At the hybrid DFT (HSE06) level, Hf5Te4 (I4/m) shows a unit cell volume of 432.8 Å³ and a number of formula units Z of 2.
At the DFT-PBEsol level, epsilon-SnCu3 (Pmmn) shows a unit-cell volume (Z = 2) of 110.8 Å³.